Calculated properties

compound; symmetry; functional; remark; net moment per formula unit [μB]
CoFeVGe; F-43m; PBEsol+SOC; -; 1.95
Ti3Co2Ag; P4/mmm; r2SCAN; -; 2.9
Th3Te; P4/nmm; r2SCAN; -; 0.00
Pt₁₈Zr₄Hf₅; F-43m; r2SCAN; -; 0.00
CrK₃F₆; Fm-3m; PBEsol; -; 3.0
Cd₂CoV; P4/mmm; r2SCAN; another spin order may be lower; 1.66
Mn₃₁CdN₃₂; I4/mmm; r2SCAN; -; 4.74
TaTeSe; P-3m1; r2SCAN+D4; -; 0.83
SnNi₄SiO₈; F-43m; vdW-DF; another spin order may be lower; 8.00
Cd(IO3)2; Aea2; r2SCAN+rVV10; -; 0.00
In₂Pt₂K; I4/mmm; r2SCAN+rVV10; -; 0.00
AlNaK₂H₆; Fm-3m; r2SCANh; -; 0.00